Computed values

[r2SCAN+U] trigonal magnesium vanadium oxide Mg2VO3 (P-3m1, #164), (10-12) face, Mg2VO3 termination above Mg2VO3: outer atoms move out from slab middle (O) = 0.01 Å, outer atoms move out from slab middle (Mg) = -0.04 Å, outer atoms move out from slab middle (V) = 0.00 Å
[HSE06] tetragonal Hf2Pd2InBi intermetallic (I-42d, #122), (001) face, Hf2InBi termination above 2 Pd, from the bulk band edges: surface ionization energy = 4.3 eV
[r²SCAN] tetragonal SrIn6Ga2 intermetallic (P4/mmm, #123), Pb dopant on a Ga site, substituted fraction x = 1/8 (remark: doubtful): density of states within about 0.4 eV of the Fermi level = 0.390 states/eV per atom
[r2SCAN with HSE06 band edges] monoclinic Cu2MgS3SeSi (Cm, #8), Cu vacancy, at the defect's most favorable μ limit: formation energy with Fermi level in mid gap = 0.10 eV